Calculated properties

compound & space group & system & method & result \\
\hline
tetragonal tin monophosphide & No. 123 & Sn-119 Mossbauer data & DFT-r2SCAN & Sn isomer shift relative to CaSnO3 or SnO2 2.44 mm/s; ΔE_Q(Sn) 1.36 mm/s; electric field gradient (EFG) V_zz at tin nuclei -16.5 ×10²¹ V/m²; Sn quadrupolar asymmetry parameter η_Q 0.00 \\
Y2Sc2Sn2N & I4/mmm & 119Sn Mössbauer spectrum & DFT-r2SCAN & Sn isomer shift relative to CaSnO3 or SnO2 1.74 mm/s; ΔE_Q(Sn) 0.03 mm/s; electric field gradient (EFG) V_zz at tin nuclei -0.34 ×10²¹ V/m²; Sn quadrupolar asymmetry parameter η_Q 0.00 \\
monoclinic BaIn11Sn & No. 12 & Sn-119 Mossbauer data & DFT-r2SCAN & Sn isomer shift relative to CaSnO3 or SnO2 2.65 mm/s; ΔE_Q(Sn) 1.01 mm/s; electric field gradient (EFG) V_zz at tin nuclei -11.6 ×10²¹ V/m²; Sn quadrupolar asymmetry parameter η_Q 0.54 \\
orthorhombic ordered Sn0.2Ge0.8Te & No. 71 & Sn-119 Mossbauer data & r2SCAN+rVV10 & Sn isomer shift relative to CaSnO3 or SnO2 3.35 mm/s; ΔE_Q(Sn) 0.34 mm/s; electric field gradient (EFG) V_zz at tin nuclei -4.11 ×10²¹ V/m² \\